DFT results

* Zr5Ga2Si (space group No. 140), He interstitial: DFT (r2SCAN) E_bind (single He interstitial) -2.27 eV, relaxation volume of one He interstitial 5.7 Å3, change in the cell's net magnetic moment due to a single helium interstitial -2.48 μ_B
* YTi2Si (space group No. 63), He interstitial: DFT (r2SCAN) E_bind (single He interstitial) -1.22 eV, relaxation volume of one He interstitial 3.9 Å3, change in the cell's net magnetic moment due to a single helium interstitial -0.49 μ_B